DFT results

interface between Re(0001) and B-type pentoxide-type Nb<sub>2</sub>O<sub>5</sub>(100) by r²SCAN+rVV10 (remark: this method failed a lab check: a work of adhesion's change between two substrates) -> work of interfacial separation per unit area 1.47 J/m², W<sub>adh</sub> (upper limit 2 × metal surface energy) 1.47 J/m², wetting angle θ 123 deg